DFT results

crystal; symmetry; theory; E_above_hull [meV atom⁻¹]; atomisation energy per atom [eV atom⁻¹]; DOS(E_F) [per eV per atom]; bare linear specific-heat coefficient γ_b [mJ/(mol K²)]; theoretical density [g/cm^3]; formation energy with SOC [eV atom⁻¹]
CrIrPt2; P4/mmm; r2SCAN; 67; 5.74; 1.06; 9.96; 18.27; -0.241